Formula & Symmetry & Case & Theory & Remark & Result & experimental value \\
\hline
ScNi$_{4}$Ga$_{2}$Al intermetallic & R$\bar{3}$m & - & r2SCAN & - & V/N 13 Å³ per atom & - \\
amorphous Zr95Al5 oxynitride with 18% N & - & - & r2SCAN+rVV10 & a learned potential made the glass & material density 5.516 g/cm3; elastic modulus 144.644 GPa; average cation coordination number 6.355; average bond length 2.135 Å; formation energy -3.243 eV atom⁻¹ & - \\
Hf$_{3}$Au$_{2}$Zn$_{4}$ intermetallic & C2/m & - & r2SCAN & - & ratio of absorption cross-section to particle volume for a small sphere suspended in water at wavelengths of 400 to 700 nm 16 μm²/μm³; ratio of absorption cross-section to particle volume for a small sphere suspended in water at wavelengths of 700 to 1350 nm 5.6 μm²/μm³ & - \\
zinc nickel oxide (ZnNi$_{4}$O$_{5}$) & Immm & - & r2SCAN+U & - & vibrational Helmholtz energy A$_{vib}$ at 50 K 58 meV/atom; vibrational Helmholtz energy A$_{vib}$ at 100 K 57 meV/atom; vibrational Helmholtz energy A$_{vib}$ at 200 K 49 meV/atom; vibrational Helmholtz energy A$_{vib}$ at 298 K 33 meV/atom; vibrational Helmholtz energy A$_{vib}$ at 600 K -54 meV/atom; vibrational Helmholtz energy A$_{vib}$ at 1000 K -227 meV/atom & - \\
ordered Sr$_{0.25}$Ca$_{0.75}$ & C2/m & - & r2SCAN & - & V/N 46 Å³ per atom & - \\
TaAl intermetallic & P2$_{1}$3 & - & r2SCAN+SOC & - & calculated band gap E$_{g}$ 0.0 eV & TaAl (phase not stated): band gap = 0 eV (metallic, no gap) \\
calcium gallium silicide (Ca$_{8}$Ga$_{2}$Si) & C2/m & - & r2SCAN & - & net magnetic moment μ 0.2 μ_B/atom & - \\
PrPtSn intermetallic & Pnma & - & r2SCAN & - & unscreened Drude plasma energy 3.42 eV; minimum Drude plasma frequency over polarization directions 2.83 eV; lowest plasmon energy 13.46 eV; opaque-surface solar absorptance α$_{sol}$ 49 %; visible transmittance T$_{vis}$ at a film thickness of 10 nm 35 %; width of the hyperbolic region 0.00 eV & - \\
C$_{24}$H$_{22}$Cl$_{6}$N$_{6}$O$_{4}$Zn & C2 & - & r2SCAN+rVV10 & - & nitrogen 2p occupation number per atom 3.4; nitrogen 2p band centre (filled states only, valence band top at zero) -4.23 eV; hydrogen 1s occupation number per atom 0.7; hydrogen 1s band centre (filled states only, valence band top at zero) -5.42 eV; chlorine 3p occupation number per atom 5.3; chlorine 3p band centre (filled states only, valence band top at zero) -1.93 eV & - \\
Ca2RhHfO6 (calcium rhodium hafnium oxide) & P2_1/c & - & r2SCAN & may be too low, without LO-TO splitting & ω$_{max}$ 775 1/cm & - \\
1L-MgPSe$_{3}$/1L-tin monosulfide & - & - & HSE06 with r2SCAN's spin-orbit shift & - & calculated bandgap of SnS 2.126 eV; calculated bandgap of MgPSe$_{3}$ 3.039 eV & - \\
chalcopyrite zinc silicon diarsenide & - & - & r2SCAN & - & m$_{h}$* (Fröhlich model) 0.27 mₑ; m$_{e}$* (Fröhlich model) 0.40 mₑ & - \\
bixbyite indium sesquioxide & Ia$\bar{3}$ & N atom occupying an O lattice site adjacent to a Ga atom occupying an In lattice site (N$_\text{O}$–Ga$_\text{In}$) & PBE0 & - & (2+/3+) defect level above the top of the valence band 1.59 eV; (+/2+) defect level above the top of the valence band 2.31 eV; (0/+) defect level above the top of the valence band 2.33 eV; (-/0) defect level above the top of the valence band 2.44 eV & - \\
K$_{2}$PuBr$_{4}$Cl$_{2}$ & C2/m & - & r2SCAN+U & - & net magnetic moment μ 0.0 μ_B/atom & - \\
Li2CaMnCl8 (lithium calcium manganese chloride) & P-1 & - & r2SCAN+U+rVV10 & - & electron effective mass at 5° from [01$\bar{1}$] 0.79 mₑ; electron effective mass at 21° from the a axis 4.1 mₑ; electron effective mass at 18° from [1$\bar{1}$$\bar{1}$] 16 mₑ & - \\
ordered W$_{0.5}$Mo$_{0.5}$Se$_{2}$ & P$\bar{6}$m2 & - & r2SCAN+rVV10 shifted to the HSE06 gap & - & long-wavelength refractive index 3.53; optical permittivity ε$_{opt}$ 12.4; RI at 589 nm 4.26; birefringence in the long-wavelength limit 0.716; double refraction for 589 nm light 1.337; direct absorption onset at α = 1 μm⁻¹ 1.87 eV & - \\